formula	symmetry	case	theory	remark	result
film of Pd(111) on MoP2(010)	-	-	r2SCAN+rVV10	-	work of separation 3.07 J/m²; shortest distance across 2.17 Å; contact potential 0.471 eV
Ra2CeO4	Pbam	-	r²SCAN	-	field gradient Vzz (Ra) -33.5 ×10²¹ V/m²; field gradient's asymmetry (Ra) 0.22; field gradient Vzz (Ce) 23.8 ×10²¹ V/m²; field gradient's asymmetry (Ce) 0.18
Sc4La3BiO12	No. 1	+2% (001) biaxial strain	r²SCAN	-	longest distance from O to its first shell of neighbours 2.487 Å; strain normal to the (001) plane -1.343 %
V3Zn6AlGa2	No. 12	-	r2SCAN+SOC	-	volume 13.7 Å³/atom
Ti4Rh2Zn3	C2/m	-	r²SCAN	-	plasma frequency 2.11 eV; rms Fermi velocity 2.12 ×10⁵ m/s; resistivity times mean free path 25.7 ×10⁻¹⁶ Ω m²; lowest plasma frequency 1.74 eV; highest plasma frequency 2.54 eV; resistivity times mean free path along best axis 18.3 ×10⁻¹⁶ Ω m²
Pd2PtAl	No. 123	-	r²SCAN	-	resistivity from phonons at 300 K (in the basal plane) 5.118 μΩ cm; resistivity from phonons at 300 K (along c) 9.164 μΩ cm; electron-phonon coupling constant λ 0.238; electrons' mean free path at 300 K 15.14 nm
Ag2HgGeTeS3	Cm	-	r2SCAN + SOC	The undoped crystal's own electrons and holes change the coefficient by 10 μV/K or more up to 10¹⁸ per cm³ at 300 K, up to 10¹⁹ at 600 K and up to 10²⁰ at 900 K, and the second set's often at heavier doping and lower temperature too. Those values, of which some even have their sign reversed, hang on the gap, and on giving electrons and holes the same relaxation time. r2SCAN usually makes a gap too narrow. HSE06 gives these bands a gap of 0.80 eV	undoped carriers of each sign (300 K) 4.7e+16 per cm³; undoped carriers of each sign (600 K) 1.9e+18 per cm³; undoped carriers of each sign (900 K) 8.3e+18 per cm³
CuIn2AsS2	No. 119	(1 0 0)-oriented surface, 8.1 Å slab	r²SCAN	-	mean distance to the nearest neighbour 2.410 Å; distance between the film's outermost nuclei 7.079 Å; shortest distance between two atoms 2.245 Å
Pt2Sn3	No. 194	substitutional silver impurity at the tin site (10-fold site), dopant: Ag, 16.7%	HSE	-	density of states within about 0.4 eV of the Fermi level 0.276 states/eV per atom
RbNaZn2Sb2	No. 164	-	r2SCAN+rVV10	-	quadrupole coupling size (Na) 0.111 MHz; highest NQR line (Na) 0.056 MHz; field gradient Vzz (Zn) 11.1 ×10²¹ V/m²; field gradient's asymmetry (Zn) 0.00; quadrupole coupling size (Zn) 32.6 MHz; highest NQR line (Zn) 9.78 MHz
C4H4N4O2	No. 56	-	r2SCAN+rVV10	-	formation energy -0.11 eV/atom
LaAgSi	No. 71	-	r²SCAN	-	field gradient Vzz (Si) 1.89 ×10²¹ V/m²; field gradient's asymmetry (Si) 0.46
Ca8In2Ga	No. 12	-	r²SCAN	-	elastic constant (C46) 0.5 GPa
Mo0.25W0.75Te2/WSe2 van der Waals heterostructure	-	-	r2SCAN+rVV10 with HSE06 band edges	this method failed a lab check: barrier for holes	hole barrier from the lower sheet into the upper -0.382 eV
RuCu7	No. 225	-	r²SCAN	-	magnetic moment 0.00 μB/atom
Gd2Zn2In	No. 127	-	MACE-MPA-0 (machine-learned potential)	-	volume 23.7 Å³/atom